DFT results

Hg2CdS3 (space group Cc, monoclinic) by r²SCAN+rVV10 (remark: without LO-TO splitting) → top optical phonon 296 cm⁻¹